With r2SCAN+rVV10, we obtain for C38H28N2O8 (space group P-1) an E_f of -0.2 eV/atom. With AM05, we obtain for CuAgTi (space group I4mm) an E_f of 0.0 eV/atom. Calculations on a chemically disordered alloy of Y₀.₅Ca₀.₅B₆ (space group Pm3̄m) with r²SCAN yield an E_f of -0.5 eV/atom. With BLYP, we obtain for hexagonal Laves phase Mg₂Ca an E_f of -0.1 eV/atom. In the lab, it shows a formation enthalpy of -38.911 kJ/mol (298 K). Calculations on AgNaTe₂Se₄ (space group I4̄2m) with r2SCAN+rVV10 yield an E_f of -0.2 eV/atom. Calculations on Ca3NbAu4 (space group P4/mmm) with HSE06 yield an E_f of -0.4 eV/atom. Calculations on Mg3Sc2O6 (space group R3m) with MACE-MPA-0 (machine-learned potential) yield an E_f of -3.1 eV/atom. With GGA-PBEsol, we obtain for W₂Ti₂C₃ (space group C2/m) an E_f of -0.6 eV/atom. Calculations on PbHfSi₂CGe₃ (space group Cm) with MACE-MPA-0 (machine-learned potential) yield an E_f of 0.3 eV/atom. With r2SCAN+rVV10, we obtain for Sn₄Pb₂Ca₃ (space group Cmmm) an E_f of -0.5 eV/atom. With r2SCAN+rVV10, we obtain for AgCuMg₂Sb₂ (space group I4̄c2) an E_f of -0.3 eV/atom. With r²SCAN, we obtain for RuPtP (space group Pnma) an E_f of -0.6 eV/atom. Calculations on W₇TiZn₁₆O₃₂ (space group P1) (without spin polarization) with r2SCAN+U yield an E_f of -1.8 eV/atom. Calculations on Ra4Sr2Se3S3 (space group C2) with optB88-vdW (remark: doubtful: it includes the strain energy of another functional's geometry) yield an E_f of -2.1 eV/atom. With r2SCAN+rVV10, we obtain for a chemically disordered alloy of Ag₀.₁₂₅Cu₀.₈₇₅InSe₂ (space group I4̄2d) an E_f of -0.5 eV/atom. Calculations on NpK₂O₂Br₄ (space group C2/m) with r2SCAN+rVV10 yield an E_f of -2.1 eV/atom.